Hf3Zr6N [Cmc21] by r²SCAN → E above hull 24 meV/atom, cohesive energy per atom 6.21 eV atom⁻¹, electronic density of states at the Fermi level N(EF) 0.67 per eV per atom, γ_band 15.8 mJ/(mol K²), crystal density 8.60 g/cm^3, DFT+SOC formation energy -0.414 eV atom⁻¹